{"compound": "orthorhombic GeO2", "space_group": "Pmmn", "method": "HSE06+D3", "magnetic moment [μB/formula unit]": 0.00}
{"compound": "tetragonal Li2Fe2PSb", "space_group": "P4mm", "method": "GGA-PBE", "remark": "another spin order may be lower", "net moment per formula unit [μB]": 0.69}